LaMg$_{2}$Pd (space group Cmcm) by r2SCAN -> SC gap 0.029 meV, λ$_{L}$ 73 nm, superconducting coherence length 2100 nm, renormalized Sommerfeld coefficient γ$_{0}$(1 + λ$_{ep}$) 7.6 mJ/(K² mol of formula units), N_↑(E$_{F}$) + N_↓(E$_{F}$) 0.57 per eV per atom, Drude plasma energy 3.2 eV
Ba$_{2}$Zn (space group I4/mmm) by r2SCAN -> SC gap 0.080 meV, λ$_{L}$ 68 nm, superconducting coherence length 760 nm, renormalized Sommerfeld coefficient γ$_{0}$(1 + λ$_{ep}$) 12 mJ/(K² mol of formula units), N_↑(E$_{F}$) + N_↓(E$_{F}$) 1.13 per eV per atom, Drude plasma energy 3.5 eV
Sr$_{2}$Mg$_{3}$Zn$_{2}$ (space group C2/m) by r2SCAN -> SC gap 0.076 meV, λ$_{L}$ 52 nm, superconducting coherence length 1100 nm, renormalized Sommerfeld coefficient γ$_{0}$(1 + λ$_{ep}$) 16 mJ/(K² mol of formula units), N_↑(E$_{F}$) + N_↓(E$_{F}$) 0.69 per eV per atom, Drude plasma energy 4.6 eV
Ta$_{4}$Nb (space group I4/m) by r2SCAN -> SC gap 1.7 meV, relative variation of the superconducting energy gap Δ 24 %, λ$_{L}$ 37 nm, superconducting coherence length 33 nm, renormalized Sommerfeld coefficient γ$_{0}$(1 + λ$_{ep}$) 31 mJ/(K² mol of formula units), N_↑(E$_{F}$) + N_↓(E$_{F}$) 1.27 per eV per atom
Nb$_{2}$VC$_{2}$ (space group C2/m) by r2SCAN -> SC gap 0.043 meV, λ$_{L}$ 60 nm, superconducting coherence length 1500 nm, renormalized Sommerfeld coefficient γ$_{0}$(1 + λ$_{ep}$) 6.4 mJ/(K² mol of formula units), N_↑(E$_{F}$) + N_↓(E$_{F}$) 0.40 per eV per atom, Drude plasma energy 3.8 eV
HfTiN2 (space group P4/mmm) by PBEsol+SOC -> SC gap 1.9 meV, relative variation of the superconducting energy gap Δ 62 %, λ$_{L}$ 34 nm, superconducting coherence length 46 nm, renormalized Sommerfeld coefficient γ$_{0}$(1 + λ$_{ep}$) 6.9 mJ/(K² mol of formula units), N_↑(E$_{F}$) + N_↓(E$_{F}$) 0.40 per eV per atom